r2SCAN meta-GGA predicts that K4AgAuBr10 (P4mm) has a cell volume V of 535.2 Å³ and a number of formula units Z of 1.
RPBE predicts that BaV2O6·H2O (P2_12_12_1) (remark: it relaxed far from the starting structure) has a cell volume (48 atoms) of 772.3 Å³.
HSE06 hybrid DFT predicts that In3GaSb2As2 (Amm2) has a volume of the unit cell of 508.4 Å³ and a number of formula units Z of 2.
DFT (PBE) predicts that Ti2MoNbRu4 (Pmmm) has a unit cell volume of 120.0 Å³ and a number of atoms in the cell of 8.
r2SCAN meta-GGA predicts that Ge(TeO3)2 (P2_1/c) has a conventional cell volume of 276.1 Å³, a number of atoms in the cell of 18 and a volume per atom of 15.34 Å³.
DFT-LDA predicts that Pb2SeTe (R-3m) has a unit cell volume (hexagonal axes) of 356.8 Å³ and a number of formula units Z of 3.
GFN1-xTB (tight binding) gives Ga5Al2PAs6 (R3m) a conventional cell volume (hexagonal axes, Z = 3) of 972.3 Å³ and a volume per atom of 23.15 Å³.
PET-MAD-S 1.6 (machine-learned potential) gives SnO2 (P6_222) a unit-cell volume (9 atoms) of 202.6 Å³.
HSE06 hybrid DFT gives Ca2Zn4AlGa3 (C222) a unit-cell volume of 387.8 Å³ and a number of formula units Z of 2.
r2SCAN meta-GGA predicts that CsNa2BN2 (I4/mmm) has a unit cell volume of 199.3 Å³ and a number of atoms in the cell of 12.
r2SCAN+rVV10 gives YCCl (C2/m) a unit-cell volume (Z = 4) of 236.2 Å³ and a volume per atom of 19.68 Å³.
r2SCAN+U gives GaVO3 (Pna2_1) a cell volume V of 416.8 Å³, a number of formula units Z of 8 and a volume per atom of 10.42 Å³.
HSE06 hybrid DFT predicts that NaLiZnS2 (P3m1) has a unit-cell volume (5 atoms) of 92.07 Å³.
r2SCAN+D3(BJ) gives TaFeTe2 (P3m1) a volume of the conventional unit cell of 96.97 Å³ and a number of formula units Z of 1.
DFT (PBEsol) gives CdInGaGeN4 (I-4) a unit cell volume of 210.3 Å³ and a number of formula units Z of 2.
r2SCAN meta-GGA predicts that Ca2RuGa3 (P63/mmc) has a cell volume of 229.9 Å³ and a number of atoms in the cell of 12.